At the r²SCAN, from the Fermi surface level, monoclinic Ag3Hg2In (P2/c) shows an average plasma frequency of 7.30 eV.
According to r²SCAN, from the Fermi surface, monoclinic ReGe2 (C2/m) has an average plasma frequency of 1.81 eV.
According to r²SCAN, from the Fermi surface, tetragonal Sc2OsZn (P4/mmm) has an average plasma frequency of 4.74 eV.
At the r²SCAN, from the Fermi surface level, Zr2AlN MAX phase shows an average plasma frequency of 4.11 eV.
At the r²SCAN, from the Fermi surface level, orthorhombic Y3Ge3Si2 (Fdd2) shows an average plasma frequency of 2.60 eV.
According to r²SCAN, from the Fermi surface, tetragonal Ba4TiNb9O18 (P4/mmm) has an average plasma frequency of 2.70 eV.
According to r²SCAN, from the Fermi surface, CrRh6Ga5 (Cmmm) has an average plasma frequency of 3.11 eV.
According to r²SCAN, from the Fermi surface, PtAl5 (I4/mcm) has an average plasma frequency of 4.05 eV.
According to r²SCAN, from the Fermi surface, orthorhombic V4SiN3 (Cmcm) has an average plasma frequency of 2.04 eV.
According to r²SCAN, from the Fermi surface, orthorhombic Sr2NiRh2 (Cmce) has an average plasma frequency of 3.18 eV.